When MnPt5Fe2 (I4/mmm) is calculated with r²SCAN (remark: not the ground state), the unit cell volume (Z = 2) is 233.3 Å³.

When Ti2TaSb (P4/mmm) is calculated with r²SCAN, the conventional cell volume (4 atoms) is 71.88 Å³.

We ran GGA-PBEsol on MgHgZnTe3 (Cm) and found that its conventional cell volume is 381.4 Å³, its number of atoms in the cell is 12 and its volume per atom is 31.79 Å³.

When HfSi2C3 (P3m1) is calculated with GGA-PBEsol, the volume of the conventional unit cell (Z = 2) is 144.4 Å³.